r2SCAN+rVV10 with HSE06 band edges gives cubic CdS(110) grown on AlInP2(112) [zincblende (110)], coincidence cell 2 (remark: not checked against measurements) a valence offset (film less substrate) of -0.79 eV and a conduction offset (film less substrate) of -0.87 eV. DFT (PBEsol) gives YTlSSe in P-6m2 (-3.6% uniaxial strain along [0001]) a lowest optical phonon at the zone centre (negative if imaginary) of 39.56 cm⁻¹, a mean electronic relative permittivity of 8.243, a long-wavelength refractive index (mean over directions) of 2.871 and a birefringence (extraordinary less ordinary index) of 0.102. r2SCAN meta-GGA gives Ga6 Sc1 Y2 in P6/mmm, hexagonal a field gradient Vzz (Ga) of -1.70 ×10²¹ V/m², a field gradient's asymmetry (Ga) of 0.37, a quadrupole coupling size (Ga) of 7.04 MHz and a highest NQR line (Ga) of 3.60 MHz. r2SCAN meta-GGA gives Ge2 Rh1 Ru1 Y2 in Pmc21, orthorhombic a plasma frequency of 2.33 eV, a rms Fermi velocity of 2.86 ×10⁵ m/s, a resistivity times mean free path of 28.0 ×10⁻¹⁶ Ω m², a lowest plasma frequency of 1.79 eV, a highest plasma frequency of 2.99 eV and a resistivity times mean free path along best axis of 17.1 ×10⁻¹⁶ Ω m². r2SCAN meta-GGA predicts that eta-Ti3N2 in R-3m, rhombohedral (under an applied pressure of 4.5 GPa) has a volume of 10.9 Å³ per atom. r2SCAN meta-GGA gives Cr3 Mg2 S8 Ti1 in R-3m, rhombohedral a hole mass (in the ab plane) of 2.7 m_e and a hole mass (along c) of 1.4 m_e. r2SCAN+rVV10 predicts that C9H16B10O in P-1, triclinic has a distance to the next valence band of 0.23 eV. r2SCAN+rVV10 predicts that ordered Ag2Te0.5S2.5 in Cm, monoclinic has a volume of 23.8 Å³ per atom. r2SCAN meta-GGA predicts that Cu14 Si1 Zn1 in Amm2, orthorhombic has a plasma frequency of 6.38 eV, a rms Fermi velocity of 7.66 ×10⁵ m/s, a resistivity times mean free path of 10.1 ×10⁻¹⁶ Ω m², a lowest plasma frequency of 6.12 eV, a highest plasma frequency of 6.84 eV and a resistivity times mean free path along best axis of 9.20 ×10⁻¹⁶ Ω m². r2SCAN+rVV10 gives Cu2 Fe1 In1 Se4 in I-42m, tetragonal a largest atomic moment of 3.51 μB, a magnetisation of 0.00 T and a lead of parallel spins over the best other order of -66 meV per magnetic atom. r2SCAN shifted to the HSE06 gap predicts that O6 W1 Y2 in P212121, orthorhombic has a refractive index at 589 nm (along a) of 2.14, a refractive index at 589 nm (along b) of 2.10 and a refractive index at 589 nm (along c) of 2.11. r2SCAN meta-GGA gives Ag1 As1 La1 O1 in P4/nmm, tetragonal an interband ε2 (0.5 eV) of 23, an interband ε2 (0.75 eV) of 24, an interband ε2 (1 eV) of 5.0, an interband ε2 (1.25 eV) of 2.1, an interband ε2 (1.5 eV) of 1.7 and an interband ε2 (2 eV) of 1.6. r2SCAN+rVV10 gives Bi1 Ga1 Mg1 in F-43m, cubic a mean electron mass of 0.15 electron masses. r2SCAN+rVV10 shifted to the HSE06 gap gives Rb2HgTe in Fm-3m a direct absorption at 589 nm of 0.00 per μm and an efficiency of an ideal solar cell 0.5 μm thick by direct absorption of 8.3 %. HSE06 hybrid DFT predicts that O substituting for N in pyrite-type GeN2 (remark: further charges may be stable) has a transition level above valence band (+1/-1) of 1.20 eV and a transition level below conduction band (+1/-1) of 2.66 eV. r2SCAN+rVV10 gives K2 Pu1 S6 U2 in C2/m, monoclinic an energy above hull of 28 meV/atom, a cohesive energy of 5.13 eV/atom and a density of 5.15 g/cm³. r2SCAN meta-GGA predicts that Ga1 Ni2 in P63/mmc, hexagonal has a mean Bader charge (Ni) of -0.19 e and a mean Bader charge (Ga) of 0.38 e. r2SCAN meta-GGA gives C1 Ga1 La2 Y1 in P4/mmm, tetragonal a mean Bader charge (La) of 1.33 e, a mean Bader charge (Y) of 1.52 e, a mean Bader charge (Ga) of -2.05 e and a mean Bader charge (C) of -2.14 e. r2SCAN meta-GGA predicts that Sn1 Sr2 in Pnma, orthorhombic has a mean on site force constant (Sr) of 50 N/m and a mean on site force constant (Sn) of 60 N/m. HSE06 hybrid DFT gives the N vacancy in α-Si3N4 (on the 2a site, fractional coordinates 0, 0, 0.29) a transition level above valence band (-2/-3) of 5.30 eV and a transition level below conduction band (-2/-3) of 0.84 eV. r2SCAN meta-GGA predicts that Cu1 Mg2 Zn3 in P63/mmc, hexagonal has an interband ε2 (3 eV) of 9.7 and an interband ε2 (5 eV) of 2.7. r2SCAN meta-GGA gives F4 Pd1 in Fdd2, orthorhombic (+0.8% (001) biaxial strain) a lowest optical phonon at the zone centre (negative if imaginary) of 60.16 cm⁻¹, a mean electronic relative permittivity of 4.065 and a long-wavelength refractive index (mean over directions) of 2.016. r2SCAN+U predicts that Ba3 Mn2 O9 Ti1 in P63/mmc, hexagonal has a calculated least direct gap of 2.46 eV. DFT-LDA predicts that TiNi5 in P63/mmc has a density of states within about 0.4 eV of the Fermi level of 1.301 states/eV per atom.